{"formula": "La2Ru2GaSn", "sg": "Cm", "xc": "r²SCAN", "ΔH_f [eV/atom]": -0.58}
{"formula": "trigonal LiTlTiF6", "sg": "P312, No. 149", "xc": "r²SCAN", "ΔH_f [eV/atom]": -3.24}
{"formula": "hexagonal Mg3CuGa3Ge2", "sg": "P-62m, No. 189", "xc": "r²SCAN", "ΔH_f [eV/atom]": -0.14}
{"formula": "tetragonal K3NpO2F5", "sg": "I4_1/a, No. 88", "xc": "r2SCAN+U", "ΔH_f [eV/atom]": -3.16}
{"formula": "Sr2MnZnO2S2", "sg": "P3m1", "xc": "r²SCAN", "ΔH_f [eV/atom]": -2.12}
{"formula": "monoclinic Ag4HgGe2S7", "sg": "Cc, No. 9", "xc": "r2SCAN+SOC", "ΔH_f [eV/atom]": -0.32}
{"formula": "NaGaP", "sg": "C2/m", "xc": "HSE", "ΔH_f [eV/atom]": -0.46}
{"formula": "CsAcGeS4", "sg": "P21/m", "xc": "r2SCAN+rVV10", "ΔH_f [eV/atom]": -1.58}
{"formula": "orthorhombic Ca3Ir8B6", "sg": "Fmmm, No. 69", "xc": "r²SCAN", "ΔH_f [eV/atom]": -0.70}
{"formula": "monoclinic BaCu2Se3", "sg": "P2_1/m, No. 11", "xc": "r²SCAN", "ΔH_f [eV/atom]": -0.89}
{"formula": "trigonal NiGaTeO6", "sg": "P-31c, No. 163", "xc": "r2SCAN+U", "ΔH_f [eV/atom]": -1.29}
{"formula": "hexagonal TaNb3Te8", "sg": "P-6m2, No. 187", "xc": "r2SCAN+rVV10", "ΔH_f [eV/atom]": -0.51}
{"formula": "monoclinic AgIn2AsSe2", "sg": "Cm, No. 8", "xc": "r2SCAN+rVV10", "ΔH_f [eV/atom]": -0.43}
{"formula": "HfW2N3", "sg": "P21/m", "xc": "mBEEF", "ΔH_f [eV/atom]": -0.51}
{"formula": "rhombohedral HgSnCl6", "sg": "R-3, No. 148", "xc": "TM", "ΔH_f [eV/atom]": -0.91}
{"formula": "tetragonal AuGaTe2", "sg": "I-42d, No. 122", "xc": "PET-OMat-S (machine-learned potential)", "ΔH_f [eV/atom]": -0.24}